Simulation summary

CsRbK2H4 [I4/mmm] / r2SCAN+rVV10 shifted to the HSE06 gap / threshold energy for direct absorption of 1 per micrometer: 3.43 eV / computed optical absorption onset relative to Eg: 0.12 eV / threshold energy for direct absorption of 10 per micrometer: 4.13 eV / direct absorption coefficient at 589 nm: 0.00 per μm / η_max of an ideal 0.5 μm thick solar cell (direct transitions only): 1.6 %